Calculated properties

trigonal Hg₆SSe₅ in P3m1, no. 156 by DFT-PBE => conventional cell volume 362.7 Å³, number of formula units Z 1
orthorhombic Ga₅As₃S₃ in Pmm2, no. 25 by r2SCAN+rVV10 => cell volume (11 atoms) 247.3 Å³
triclinic MgGaAlSe₃Te in P1, no. 1 by PET-OMat-S (machine-learned potential) => unit-cell volume (Z = 1) 196.5 Å³
TiV14W in Cmmm by DFT-r2SCAN => unit-cell volume (32 atoms) 438.7 Å³
rhombohedral Hf₂WSiO₈ in R3m, no. 160 by DFT-PBEsol => unit cell volume (hexagonal axes) 916.6 Å³, number of atoms in the cell 36, volume per atom 25.46 Å³
cubic Ca₃SbP in Pm3̄m, no. 221 by r2SCAN+rVV10 => cell volume 153.5 Å³, number of atoms in the cell 5
hexagonal MgTi₄InN₂ in P6̄m2, no. 187 by MS-B86bl => cell volume V 117.1 Å³, number of formula units Z 1
tetragonal CaThN₂ in I4₁/amd, no. 141 by DFT-HSE06 => unit cell volume (16 atoms) 266.1 Å³, volume per atom 16.63 Å³
tetragonal RbAgCl₃ in I4/mmm, no. 139 by r2SCAN+D3 => cell volume 518.4 Å³, number of formula units Z 4
orthorhombic GdPt in Pnma, no. 62 by r2SCAN+rVV10 => unit cell volume (8 atoms) 178.1 Å³
CoPtNi2 in F222 by DFT-PBEsol => unit cell volume (16 atoms) 186.8 Å³, volume per atom 11.68 Å³
orthorhombic LaNi₂SbN in Cmcm, no. 63 by MACE-MPA-0 (machine-learned potential) => cell volume (Z = 4) 329.6 Å³